First-principles data

| crystal | symmetry | theory | remark | result |
|---|---|---|---|---|
| tetragonal Ni1 Os1 Sc2 | P4/mmm | BEEF-vdW | - | average Fermi velocity 4.602 10⁵ m/s |
| gamma-CuTi-type TiAg | - | vdW-DF | doubtful | average Fermi velocity 3.599 10⁵ m/s |
| rhombohedral As1 Sn2 Te1 | R-3m | DFT-HSE06 | doubtful | average Fermi velocity 7.990 10⁵ m/s |
| cubic Ir1 Mg1 Pt1 Sc1 | F-43m | r2SCAN+rVV10 | - | average Fermi velocity 4.676 10⁵ m/s; isotropically averaged Drude plasma energy 3.501 eV; directionally averaged resistivity–mean free path product 27.23 10⁻¹⁶ Ω m² |
| orthorhombic Ba1 Ir1 | Cmcm | DFT-r2SCAN | doubtful | average Fermi velocity 4.084 10⁵ m/s |
| monoclinic Au2 Sb1 Tl1 | Pm | DFT (LDA) | doubtful | average Fermi velocity 8.865 10⁵ m/s |